Calculated properties

As2Br9Tl3 [Cm, No. 8]
functional: r²SCAN+rVV10 shifted to the HSE06 gap
real part of the refractive index for E ∥ b at 589 nm: 2.69
refractive index at 589 nm in a direction 13° from the a axis: 2.70
principal index of refraction at λ = 589 nm with vibration direction 13° from c: 2.73

HfPtAl [P-62m]
functional: r2SCAN meta-GGA
reflectivity for light of wavelength 450 nm: 51 %
reflectivity for light of wavelength 550 nm: 51 %
reflectivity for light of wavelength 633 nm: 53 %
reflectivity for light of wavelength 650 nm: 53 %